When MnTeO3 (#14) is calculated with MACE-MPA-0 (machine-learned potential) (remark: not the ground state; doubtful: it relaxed to a cell whose proportions differ from the given one's by over 8%), the conventional cell volume is 379.5 Å³ and the number of formula units Z is 4. We ran DFT-r2SCAN on K3CuSb2 (#4) and found that its conventional cell volume (Z = 4) is 837.4 Å³. When Zr8Rh (#139) is calculated with r²SCAN+D3(BJ), the conventional cell volume (Z = 2) is 381.2 Å³. When NaTl(BF4)2 (#147) is calculated with DFT-r2SCAN, the conventional cell volume is 178.6 Å³ and the number of atoms in the cell is 12. We ran DFT-r2SCAN on Ru2Rh (P63/mmc) and found that its conventional cell volume is 81.46 Å³ and its number of atoms in the cell is 6. We ran DFT-r2SCAN on SrPb2Cl6 (Pnma) and found that its conventional cell volume is 949.3 Å³ and its number of formula units Z is 4. We ran DFT-PBEsol on BaGeTeO6 (P-6c2) and found that its conventional cell volume is 262.6 Å³, its number of atoms in the cell is 18 and its volume per atom is 14.59 Å³. We ran DFT-r2SCAN on Mg2HgZnS4 (#121) and found that its conventional cell volume is 361.3 Å³ and its number of atoms in the cell is 16.